Computed values

crystal  space group  method  remark  result
hexagonal MoW3Te8  P-6m2, No. 187  rVV10  -  unit cell volume 346.7 Å³; number of formula units Z 1; volume per atom 28.89 Å³
Pd2Fe3  R-3m  GGA-PBE  -  unit cell volume (hexagonal axes) 204.7 Å³; number of atoms in the cell 15
monoclinic AgZnGaTe3  Cm, No. 8  r²SCAN+rVV10  -  unit cell volume 353.9 Å³; number of formula units Z 2
monoclinic Si4GeC2Sn  Pm, No. 6  GFN1-xTB (tight binding)  -  unit cell volume 132.9 Å³; number of formula units Z 1
monoclinic Co3GaAlIn2  C2/m, No. 12  r²SCAN  -  unit cell volume 208.3 Å³; number of formula units Z 2; volume per atom 14.88 Å³
Sr2TiSnO6  I4/m  r²SCAN  -  unit cell volume 252.9 Å³; number of atoms in the cell 20
monoclinic RbK2Tl3I6  C2/m, No. 12  PET-OMAD-S (machine-learned potential)  -  unit cell volume 1026 Å³; number of atoms in the cell 24
cubic perovskite lead zirconate  -  revPBE  -  unit cell volume 74.50 Å³; number of formula units Z 1
orthorhombic HfNbMo2C4  Pmm2, No. 25  r²SCAN  -  unit cell volume (8 atoms) 88.33 Å³; volume per atom 11.04 Å³
tetragonal NaMg4PAs2  P4/mmm, No. 123  GGA-PBEsol  -  unit cell volume (8 atoms) 184.9 Å³; volume per atom 23.11 Å³
Sc5AgSe8  I-4  BEEF-vdW  -  unit cell volume (28 atoms) 680.4 Å³
monoclinic AgS  C2/m, No. 12  AM05  -  unit cell volume (8 atoms) 151.4 Å³
tetragonal AgCd2AlSe4  I-42m, No. 121  r²SCAN  -  unit cell volume 427.0 Å³; number of formula units Z 2
defect chalcopyrite mercury thiogallate  I-4, No. 82  r²SCAN  -  unit cell volume (Z = 2) 320.3 Å³; volume per atom 22.88 Å³
orthorhombic SnSiO4  Cmmm, No. 65  CHGNet 0.3.0 (machine-learned potential)  -  unit cell volume (12 atoms) 121.8 Å³
tetragonal MnVO4  P-42_1m, No. 113  r²SCAN  -  unit cell volume (Z = 2) 113.8 Å³
Sc2GaAlN4  Pm  GGA-PBE  -  unit cell volume 101.7 Å³; number of formula units Z 1
dwornikite (NiSO4·H2O)  -  HSEsol  -  unit cell volume 335.9 Å³; number of formula units Z 4
Ti3Ge2Si  P63/mmc  GGA-PBE  -  unit cell volume (Z = 2) 208.0 Å³; volume per atom 17.33 Å³
tetragonal HfTi5Sb2  P-4m2, No. 115  GGA-PBE  -  unit cell volume 147.8 Å³; number of formula units Z 1; volume per atom 18.47 Å³
tetragonal palladium(II) selenide  P4_2/mbc, No. 135  r²SCAN  -  unit cell volume (48 atoms) 963.8 Å³
orthorhombic Cs2MgSn  Cmcm, No. 63  vdW-DF  -  unit cell volume (Z = 4) 804.2 Å³; volume per atom 50.26 Å³
trigonal Sn3S2Se  P-3m1, No. 164  GGA-PBEsol  -  unit cell volume (6 atoms) 146.6 Å³
orthorhombic CsRb3P2Br10  Pmm2, No. 25  GGA-PBEsol  -  unit cell volume 562.5 Å³; number of formula units Z 1; volume per atom 35.15 Å³
ZnAl4As4S  R3m  r²SCAN+D3(BJ)-ATM  -  unit cell volume (hexagonal axes, 30 atoms) 661.3 Å³
BeAl  P-6m2  r²SCAN  -  unit cell volume (Z = 1) 25.23 Å³
rhombohedral LuScB2O6  R-3, No. 148  LDA  -  unit cell volume (hexagonal axes, Z = 3) 307.0 Å³
Na2HgSnCl6  R3  r²SCAN  -  unit cell volume (hexagonal axes) 797.7 Å³; number of formula units Z 3
tetragonal potassium ozonide  I4/mcm, No. 140  r²SCAN  -  unit cell volume 524.2 Å³; number of atoms in the cell 32
orthorhombic TaNb2C2  Immm, No. 71  HISS+SOC  -  unit cell volume (10 atoms) 128.0 Å³; volume per atom 12.80 Å³
tetragonal MgMn2Al5  I4/mmm, No. 139  SevenNet-0 (machine-learned potential)  -  unit cell volume 240.4 Å³; number of atoms in the cell 16
tetragonal PtCu5  P4/mmm, No. 123  MACE-MPA-0 (machine-learned potential)  doubtful: it relaxed to a cell whose proportions differ from the given one's by over 8%  unit cell volume (Z = 1) 76.21 Å³